When K2HfCl6 in P4/mnc is calculated with DFT-PBE, the total magnetic moment per formula unit is 0.00 Bohr magnetons.
We ran DFT-PBEsol on SrCaCo4As4 in C2/m, monoclinic (remark: another spin order may be lower) and found that its net moment is 2.47 μB/formula unit.
When CoTi3 in P4/mmm, tetragonal is calculated with DFT-PBEsol, the total spin moment is 0.25 μB per formula unit.
When YBi3Nb12O36 in Cm, monoclinic is calculated with r2SCANh, the magnetic moment is 0.00 μB per formula unit.